DFT results

- orthorhombic Ag2CuCl2F (Cmc21): r2SCAN+rVV10 unit-cell volume 428.4 Å³, number of atoms in the cell 24
- B-tantalum pentoxide (C2/c): PET-OMAD-S (machine-learned potential) unit-cell volume 335.0 Å³, number of atoms in the cell 28
- orthorhombic InGa3N4 (Pmn21): SevenNet-l3i5 (machine-learned potential) unit-cell volume 203.6 Å³, number of formula units Z 2
- B6N3As2P (P31m): GFN1-xTB (tight binding) unit-cell volume 113.9 Å³, number of atoms in the cell 12